First-principles data

CuB3S4 (space group C2/m, monoclinic) by r²SCAN → mass density 3.24 g/cm3, crystal binding energy relative to isolated atoms 4.70 eV per atom
YTa3O9 (space group P1) by r²SCAN → m_e* along [1−10] 0.51 m_0, electron effective mass m_e* at 18° from a 0.55 m_0, effective mass of electrons along the ab-plane normal 12 m_0
TiMnRhPt (space group F-43m, cubic) by r²SCAN → wavelength of the reflectance dip 610 nm, reflectance at the dip 47 %
BaP2O4H4 (space group Ccce, orthorhombic) by r²SCAN+D3(BJ) → longest P bond length in the first coordination shell 1.512 angstrom
Co2FeAl(110) (Fm-3m)/P2O5(100) (Pnma) interface by r²SCAN+rVV10 → smallest cross-interface atomic separation 2.24 angstrom, interfacial dipole 0.63 eV
BaSi2 (space group P4332, cubic), p-type transport by HSE06 with spin–orbit coupling → peak relaxation-time-normalized power factor at 300 K 12 ×10¹⁰ W/(m K² s), peak relaxation-time-normalized power factor at 600 K 30 ×10¹⁰ W/(m K² s), peak relaxation-time-normalized power factor at 900 K 41 ×10¹⁰ W/(m K² s)
AgI (space group F-43m) by r²SCAN and r²SCAN+rVV10 (remark: signs depend on the cell's orientation) → Pockels coefficient r41 -4.23 pm/V
Li(100) (Im-3m)/Co2MnSi(111) (Fm-3m) interface, lattice match 3 by r²SCAN+rVV10 → ideal work of separation (W_sep) 2.48 J m⁻², smallest cross-interface atomic separation 2.40 angstrom, contact potential V_c -2.13 eV